Simulation summary

Sr24ZrSn3O32 (space group Pm-3m) | r2SCANh | unit-cell volume: 1035 Å³ | number of atoms in the cell: 60
Sc6Co5 (space group I4/mmm) | DFT-r2SCAN | unit cell volume (22 atoms): 362.8 Å³
CaCuBO3 (space group P21/m) | r2SCAN+rVV10 | unit cell volume (12 atoms): 138.1 Å³ | volume per atom: 11.51 Å³
Ti4HgPbC2 (space group P-6m2) | DFT-PBEsol | unit cell volume: 118.2 Å³ | number of formula units Z: 1
V3Al3BiSb2 (space group C2) | DFT-PBE | volume of the conventional unit cell: 317.9 Å³ | number of atoms in the cell: 18
C2CuN2Se2 (space group C2/m) | r2SCAN+D3(BJ) | unit cell volume: 247.6 Å³ | number of atoms in the cell: 14 | volume per atom: 17.68 Å³
Pb3ZrTi2O9 (space group Pm) | DFT-PBEsol | conventional cell volume (15 atoms): 197.8 Å³ | volume per atom: 13.18 Å³
Ti3Ru5 (space group P-6m2) | PET-OMAD-S (machine-learned potential) | unit cell volume: 113.1 Å³ | number of atoms in the cell: 8 | volume per atom: 14.13 Å³